Formula	Symmetry	Functional	Result
C₁₀H₁₇N₃O₄	P2₁, #4	r2SCAN+rVV10	average Bader volume of C 7.1 Å3; average Bader volume of H 5.1 Å3; average Bader volume of O 17.6 Å3; average Bader volume of N 13.5 Å3
CaY₂Te₄	Imma, #74	r2SCAN+rVV10	G-modulus 25.1 GPa; tensile modulus 61.5 GPa; Poisson's ratio (μ) 0.23; crystal density 5.07 g/cc; incompressibility K 37.5 GPa; universal anisotropy 0.51